Calculated properties

When hexagonal Zr10Ga3Sb3 (space group P-62m, #189) is calculated with r²SCAN, the resistivity times mean free path along worst axis is 35.0 ×10⁻¹⁶ Ω m².

When SrMg2Au4Al (space group R-3m) is calculated with r²SCAN, the resistivity times mean free path along worst axis is 22.2 ×10⁻¹⁶ Ω m².

When monoclinic CaPd3Ge2 (space group C2/m, #12) is calculated with r²SCAN, the resistivity times mean free path along worst axis is 41.5 ×10⁻¹⁶ Ω m².

We ran r²SCAN on Hf3In3Al2 (space group P-62m) and found that its resistivity times mean free path along worst axis is 46.8 ×10⁻¹⁶ Ω m².

When Nb3WS8 (space group R3m) is calculated with r²SCAN+rVV10, the resistivity times mean free path along worst axis is 477 ×10⁻¹⁶ Ω m² and the spin polarisation of current is 17 %.

We ran r²SCAN on tetragonal TaPd4Zn5 (space group P4/mmm, #123) and found that its resistivity times mean free path along worst axis is 14.4 ×10⁻¹⁶ Ω m².

We ran r²SCAN on Mg2Fe3P (space group R-3m) and found that its resistivity times mean free path along worst axis is 23.9 ×10⁻¹⁶ Ω m².

When tetragonal CaLa2Sc2In5 (space group P4/mbm, #127) is calculated with r²SCAN, the resistivity times mean free path along worst axis is 26.5 ×10⁻¹⁶ Ω m² and the spin polarisation of current is -14 %.